Computed values

revTPSS predicts that TiRuRhMg in F-43m has a volume of the conventional unit cell of 229.7 Å³ and a number of atoms in the cell of 16.
WC gives BaCa2O3 in Immm, #71 a unit cell volume (Z = 2) of 198.2 Å³.
DFT (r2SCAN) gives K2NaPuF6 in P21/c, #14 a unit cell volume of 344.8 Å³ and a number of formula units Z of 2.
r2SCAN+rVV10 gives CuScSnS3 in Cmc21, #36 a volume of the conventional unit cell (Z = 4) of 477.8 Å³.
r2SCAN+rVV10 gives LaMnSbO6 in P312 a cell volume V of 117.7 Å³ and a number of atoms in the cell of 9.
DFT (r2SCAN) predicts that Li2MnHf2Se6 in C2/m, #12 has a unit cell volume (22 atoms) of 489.7 Å³.
PBE+D3(BJ) predicts that In3GaTeSe3 in P3m1 has a volume of the unit cell of 235.1 Å³ and a number of atoms in the cell of 8.
MACE-MPA-0 (machine-learned potential) predicts that InSb in P4/nmm has a conventional cell volume of 124.8 Å³ and a number of atoms in the cell of 4.
r2SCAN+U+rVV10 predicts that FeCl4 in Cmmm, #65 has a volume of the unit cell (10 atoms) of 226.6 Å³.
RPBE predicts that rutile HfO2 has a unit cell volume (Z = 2) of 78.09 Å³.
r2SCAN+D3(BJ)-ATM+SOC gives Sr2Au3Sn in R-3m, #166 a unit-cell volume (hexagonal axes, Z = 3) of 423.8 Å³.
r2SCAN+rVV10 gives ScGeBi3Te7 in P3m1 a conventional cell volume of 391.4 Å³ and a number of atoms in the cell of 12.
MACE-MPA-0 (machine-learned potential) gives In9Al2GaAs12 in Cm a volume of the unit cell of 1349 Å³ and a number of atoms in the cell of 48.
r2SCAN+D3(BJ) gives KHS in P21/m, #11 a volume of the unit cell (Z = 2) of 134.2 Å³.
GFN1-xTB (tight binding) gives Ga4N3P in Pmm2, #25 (remark: doubtful: it relaxed to a cell whose proportions differ from the given one's by over 8%) a unit-cell volume (Z = 1) of 132.4 Å³.
r2SCAN+rVV10 gives anti-La2O3-type Mg3Sb2 a volume of the conventional unit cell (5 atoms) of 129.6 Å³.
r2SCAN+rVV10 predicts that LaMg2GaO5 in P-1, #2 has a conventional cell volume (72 atoms) of 838.8 Å³ and a volume per atom of 11.65 Å³.
DFT-LDA gives ReO3 in P6322, #182 a volume of the conventional unit cell of 90.18 Å³ and a number of atoms in the cell of 8.
SevenNet-l3i5 (machine-learned potential) gives Ba3TaNbTiO9 in P3m1, #156 a unit cell volume (Z = 1) of 209.3 Å³.
r2SCAN+rVV10 gives SrPd2Bi2 in P21/m, #11 a cell volume V (10 atoms) of 251.2 Å³ and a volume per atom of 25.12 Å³.
DFT (r2SCAN) predicts that Au2CuZn4 in R-3m, #166 has a cell volume V (hexagonal axes) of 331.0 Å³, a number of atoms in the cell of 21 and a volume per atom of 15.76 Å³.
DFT (r2SCAN) predicts that SrPd3Cu2 in P6/mmm has a volume of the conventional unit cell of 104.6 Å³ and a number of atoms in the cell of 6.
vdW-DF2 predicts that Ga4Sb3Bi in Cc, #9 has a unit cell volume of 1114 Å³ and a number of atoms in the cell of 32.
DFT (PBEsol) predicts that CuYGe in P63mc, #186 has a unit cell volume of 109.9 Å³ and a number of formula units Z of 2.